DFT results

Q: What does r2SCAN meta-GGA give for amorphous Co0.58Nb0.18Si0.17Al0.07 alloy (remark: a learned potential made the glass; some cells are partly ordered)?
A: The density is 7.75 g/cm³.

Task: estimate the r²SCAN+rVV10 result for Rb2CdI2Cl2 in Ama2.
Answer: distance to the next valence band 0.00 eV

Q: What does r²SCAN+U give for SrMnSbO6 in P312 (at 300 K)?
A: The lattice thermal conductivity within one 100 nm grain (a) is 2.6 W/(m K), the lattice thermal conductivity within one 100 nm grain (b) is 2.6 W/(m K) and the lattice thermal conductivity within one 100 nm grain (c) is 1.9 W/(m K).

Q: What does r2SCAN meta-GGA give for Pt2Si3 in Pnma, No. 62?
A: The absorption of a small sphere in water (400 to 700 nm) is 13 μm²/μm³ and the absorption of a small sphere in water (700 to 1350 nm) is 5.1 μm²/μm³.